Simulation summary

compound	space group	method	result
C11H16O5	P-1	r2SCAN+rVV10	unit cell volume (Z = 2) 527.4 Å³
Mo7Ti	P4/mmm	r²SCAN	unit cell volume (Z = 1) 124.8 Å³
Co3Cs2F8	C2/m	r2SCAN+U	cell volume V (Z = 2) 462.0 Å³
MnCo3Ga2	P-3m1	MACE-MPA-0 (machine-learned potential)	volume of the unit cell 143.1 Å³; number of atoms in the cell 12
LaAu5	P4/mmm	optB88-vdW	unit-cell volume (6 atoms) 125.8 Å³
rocksalt scandium phosphide	Fm-3m	PBEsol	volume of the unit cell 145.0 Å³; number of atoms in the cell 8
sodium nitrate (NaNO3)	R32	LDA	cell volume (hexagonal axes, 15 atoms) 176.4 Å³
V2Pb3BaO8	Amm2	MACE-MPA-0 (machine-learned potential)	unit-cell volume (28 atoms) 415.5 Å³
B2 osmium monosilicide	-	r²SCAN	unit cell volume (2 atoms) 25.30 Å³
Dy2Hf2Mo7O28	C2/c	r²SCAN	unit cell volume 2605 Å³; number of formula units Z 4; volume per atom 16.70 Å³
Hf3ZrC	Pm-3m	LDA	unit cell volume (Z = 1) 90.26 Å³
Bi2SrLi4	R-3m	r²SCAN	cell volume (hexagonal axes) 516.8 Å³; number of formula units Z 3
CdAg2GeTeSe3	Cm	PBEsol	cell volume V 431.3 Å³; number of atoms in the cell 16; volume per atom 26.95 Å³
Hg6SeTe5	Cm	PET-MAD-S 1.6 (machine-learned potential)	cell volume (24 atoms) 829.5 Å³
V3O5	Cmc21	r2SCAN+U	unit-cell volume (Z = 4) 357.1 Å³; volume per atom 11.16 Å³
Cd3Ca2Se4Te	Cm	PBEsol	unit cell volume 492.9 Å³; number of formula units Z 2